Task: estimate the r²SCAN result for orthorhombic Ce5Ir4 (space group Pnma).
Answer: Ce 5d partial density of states at the Fermi level per eV per Ce atom 0.69, Ce 4f partial density of states at the Fermi level per eV per Ce atom 1.76 and Ir 5d partial density of states at the Fermi level per eV per Ir atom 0.18

Q: What does r²SCAN give for hexagonal Yb2Pb (space group P63/mmc)?
A: The Yb 5d partial density of states at the Fermi level per eV per Yb atom is 0.097, the Yb 4f partial density of states at the Fermi level per eV per Yb atom is 0.72, the Pb 6s partial density of states at the Fermi level per eV per Pb atom is 0.002 and the Pb 6p partial density of states at the Fermi level per eV per Pb atom is 0.085.